When HfZr2Pd9 [P4/mmm, tetragonal] is calculated with DFT (r2SCAN), the plasma frequency is 2.35 eV, the rms Fermi velocity is 3.54 ×10⁵ m/s, the resistivity times mean free path is 41.2 ×10⁻¹⁶ Ω m², the lowest plasma frequency is 1.96 eV, the highest plasma frequency is 2.52 eV and the resistivity times mean free path along best axis is 39.5 ×10⁻¹⁶ Ω m².
When La2Y3Ga4 [P21/c, monoclinic] is calculated with DFT (r2SCAN), the plasma frequency is 1.44 eV, the rms Fermi velocity is 1.77 ×10⁵ m/s, the resistivity times mean free path is 45.1 ×10⁻¹⁶ Ω m², the lowest plasma frequency is 1.16 eV, the highest plasma frequency is 1.60 eV and the resistivity times mean free path along best axis is 35.7 ×10⁻¹⁶ Ω m².
We ran DFT (r2SCAN) on La2Ni2Zn15 [R-3m] and found that its plasma frequency is 3.40 eV, its rms Fermi velocity is 4.08 ×10⁵ m/s, its resistivity times mean free path is 19.0 ×10⁻¹⁶ Ω m², its lowest plasma frequency is 3.12 eV, its highest plasma frequency is 3.92 eV and its resistivity times mean free path along best axis is 14.8 ×10⁻¹⁶ Ω m².
When RhZn3Ga [P213, cubic] is calculated with DFT (r2SCAN), the plasma frequency is 4.25 eV, the rms Fermi velocity is 6.90 ×10⁵ m/s and the resistivity times mean free path is 20.1 ×10⁻¹⁶ Ω m².
When BaEuPBr [R3m, rhombohedral] is calculated with r2SCAN+rVV10, the plasma frequency is 0.72 eV, the rms Fermi velocity is 1.43 ×10⁵ m/s, the resistivity times mean free path is 225 ×10⁻¹⁶ Ω m², the lowest plasma frequency is 0.65 eV, the highest plasma frequency is 0.74 eV and the resistivity times mean free path along best axis is 197 ×10⁻¹⁶ Ω m².
We ran DFT (r2SCAN) on Co2PdGe2 [P4/mbm, tetragonal] and found that its plasma frequency is 3.36 eV, its rms Fermi velocity is 3.39 ×10⁵ m/s, its resistivity times mean free path is 15.4 ×10⁻¹⁶ Ω m², its lowest plasma frequency is 2.93 eV, its highest plasma frequency is 4.10 eV and its resistivity times mean free path along best axis is 10.2 ×10⁻¹⁶ Ω m².
We ran DFT (r2SCAN) on Ba3In3Ga8 [Immm] and found that its plasma frequency is 3.78 eV, its rms Fermi velocity is 6.20 ×10⁵ m/s, its resistivity times mean free path is 23.1 ×10⁻¹⁶ Ω m², its lowest plasma frequency is 2.90 eV, its highest plasma frequency is 4.49 eV and its resistivity times mean free path along best axis is 18.4 ×10⁻¹⁶ Ω m².
We ran DFT (r2SCAN) on Ir4PdGa5 [P4/mmm] and found that its plasma frequency is 5.38 eV, its rms Fermi velocity is 8.47 ×10⁵ m/s, its resistivity times mean free path is 15.3 ×10⁻¹⁶ Ω m², its lowest plasma frequency is 5.04 eV, its highest plasma frequency is 5.99 eV and its resistivity times mean free path along best axis is 12.4 ×10⁻¹⁶ Ω m².
We ran DFT (r2SCAN) on SrScIn2 [Pmma] and found that its plasma frequency is 3.53 eV, its rms Fermi velocity is 4.78 ×10⁵ m/s, its resistivity times mean free path is 20.7 ×10⁻¹⁶ Ω m², its lowest plasma frequency is 3.14 eV, its highest plasma frequency is 4.18 eV and its resistivity times mean free path along best axis is 16.1 ×10⁻¹⁶ Ω m².
When Ru2ZnSb [Fm-3m] is calculated with DFT (r2SCAN), the plasma frequency is 6.15 eV, the rms Fermi velocity is 8.50 ×10⁵ m/s and the resistivity times mean free path is 11.2 ×10⁻¹⁶ Ω m².
When Ca2Rh4SnSb3 [P-4m2, tetragonal] is calculated with DFT (r2SCAN), the plasma frequency is 3.72 eV, the rms Fermi velocity is 4.71 ×10⁵ m/s, the resistivity times mean free path is 18.0 ×10⁻¹⁶ Ω m², the lowest plasma frequency is 2.50 eV, the highest plasma frequency is 4.20 eV and the resistivity times mean free path along best axis is 13.9 ×10⁻¹⁶ Ω m².
When TiTaSe4 [C2/m, monoclinic] is calculated with r2SCAN+rVV10, the plasma frequency is 3.47 eV, the rms Fermi velocity is 5.23 ×10⁵ m/s, the resistivity times mean free path is 21.9 ×10⁻¹⁶ Ω m², the lowest plasma frequency is 1.24 eV, the highest plasma frequency is 4.39 eV and the resistivity times mean free path along best axis is 14.1 ×10⁻¹⁶ Ω m².